First-principles data

Ni2IrGa [P4/mmm] / r²SCAN / field gradient Vzz (Ni) 2.43 ×10²¹ V/m² / field gradient's asymmetry (Ni) 0.29 / quadrupole coupling size (Ni) 9.53 MHz / highest NQR line (Ni) 4.83 MHz / field gradient Vzz (Ga) 4.39 ×10²¹ V/m² / field gradient's asymmetry (Ga) 0.00
C30H20Cu4N2O16 [P-1, No. 2] / r²SCAN+rVV10 / field gradient Vzz (N) -5.80 ×10²¹ V/m² / field gradient's asymmetry (N) 0.18 / quadrupole coupling size (N) 2.87 MHz / highest NQR line (N) 2.28 MHz
dolomite-type SrSn(BO3)2 [R-3] / r²SCAN / field gradient Vzz (Sr) -5.33 ×10²¹ V/m² / field gradient's asymmetry (Sr) 0.00 / quadrupole coupling size (Sr) 39.3 MHz / highest NQR line (Sr) 6.55 MHz / field gradient Vzz (Sn) 0.061 ×10²¹ V/m² / field gradient's asymmetry (Sn) 0.00
Nb14WAu intermetallic [Cmmm, No. 65] / r²SCAN / field gradient Vzz (W) 34.3 ×10²¹ V/m²
potassium zinc chloride (K2ZnCl4) [Pnma, No. 62] / r²SCAN+rVV10 / field gradient Vzz (Zn) -1.49 ×10²¹ V/m² / field gradient's asymmetry (Zn) 0.58 / quadrupole coupling size (Zn) 4.41 MHz / highest NQR line (Zn) 1.25 MHz
VNiRuRh intermetallic [Pmmm, No. 47] / r²SCAN / field gradient Vzz (Rh) 3.99 ×10²¹ V/m² / field gradient's asymmetry (Rh) 0.18
Zr3Co7Ni2 [R-3m] / r²SCAN / field gradient Vzz (Ni) -0.95 ×10²¹ V/m² / field gradient's asymmetry (Ni) 0.00 / quadrupole coupling size (Ni) 3.74 MHz / highest NQR line (Ni) 1.87 MHz
rubidium calcium copper chloride (Rb2CaCuCl5) [Cmc2_1, No. 36] / r²SCAN+rVV10 / field gradient Vzz (Ca) 1.29 ×10²¹ V/m² / field gradient's asymmetry (Ca) 0.84 / quadrupole coupling size (Ca) 1.28 MHz / highest NQR line (Ca) 0.253 MHz / field gradient Vzz (Cu) 5.90 ×10²¹ V/m² / field gradient's asymmetry (Cu) 0.34
rhodium iridium oxide (RhIrO4) [Cmmm, No. 65] / r²SCAN / field gradient Vzz (Rh) -3.43 ×10²¹ V/m²
tantalum gold nitride (Ta3AuN) [Cmcm, No. 63] / r²SCAN / field gradient Vzz (N) 0.86 ×10²¹ V/m² / field gradient's asymmetry (N) 0.03 / quadrupole coupling size (N) 0.426 MHz / highest NQR line (N) 0.323 MHz
strontium iron boride (SrFeB) [P4/nmm, No. 129] / r²SCAN+rVV10 / field gradient Vzz (Sr) -9.76 ×10²¹ V/m² / field gradient's asymmetry (Sr) 0.00 / quadrupole coupling size (Sr) 72.0 MHz / highest NQR line (Sr) 12.0 MHz / field gradient Vzz (Fe) 6.69 ×10²¹ V/m² / field gradient's asymmetry (Fe) 0.00
YPd2Cu2Ag intermetallic [Imm2, No. 44] / r²SCAN / field gradient Vzz (Cu) -5.71 ×10²¹ V/m² / field gradient's asymmetry (Cu) 0.35 / quadrupole coupling size (Cu) 30.4 MHz / highest NQR line (Cu) 15.5 MHz / field gradient Vzz (Ag) -2.73 ×10²¹ V/m² / field gradient's asymmetry (Ag) 0.61
potassium manganese sulfide (K5Mn2S6) [C2/c, No. 15] / r²SCAN+rVV10 / field gradient Vzz (Mn) -3.16 ×10²¹ V/m² / field gradient's asymmetry (Mn) 0.52 / quadrupole coupling size (Mn) 25.2 MHz / highest NQR line (Mn) 7.21 MHz
copper magnesium cobalt oxide (CuMg6CoO8) [P4/mmm, No. 123] / r²SCAN+U / field gradient Vzz (Cu) 3.92 ×10²¹ V/m² / field gradient's asymmetry (Cu) 0.02 / quadrupole coupling size (Cu) 20.9 MHz / highest NQR line (Cu) 10.4 MHz / field gradient Vzz (Co) 10.4 ×10²¹ V/m² / field gradient's asymmetry (Co) 0.08
radium lanthanum copper sulfide (RaLaCuS3) [Cmcm, No. 63] / r²SCAN+rVV10 / field gradient Vzz (Ra) 5.26 ×10²¹ V/m² / field gradient's asymmetry (Ra) 0.99 / field gradient Vzz (La) 4.59 ×10²¹ V/m² / field gradient's asymmetry (La) 0.45 / quadrupole coupling size (La) 22.9 MHz / highest NQR line (La) 4.79 MHz
lanthanum aluminum vanadium oxide (La2AlVO6) [P2_1/c, No. 14] / r²SCAN+U / field gradient Vzz (La) -9.07 ×10²¹ V/m² / field gradient's asymmetry (La) 0.42 / quadrupole coupling size (La) 45.2 MHz / highest NQR line (La) 9.51 MHz / field gradient Vzz (Al) 0.193 ×10²¹ V/m² / field gradient's asymmetry (Al) 0.93